r²SCAN predicts that CuAuGa₂O₄ (P6̄m2) has a powder d of 0.87 pm/V, a largest d with pump and harmonic polarised alike of 1.26 pm/V and a Miller ratio of 0.005 pm/V.
r²SCAN gives Zn2GeSiN4 (I-4) a powder d of 3.87 pm/V, a largest d with pump and harmonic polarised alike of 5.29 pm/V and a Miller ratio of 0.053 pm/V.
r2SCAN+rVV10 predicts that NH₄BeF₃ (P2₁/c) has a powder d of 0.00 pm/V and a largest d with pump and harmonic polarised alike of 0.00 pm/V.
r²SCAN predicts that MgZn₃Se₄ (I4̄2m) has a powder d of 13.3 pm/V, a largest d with pump and harmonic polarised alike of 18.2 pm/V and a Miller ratio of 0.124 pm/V.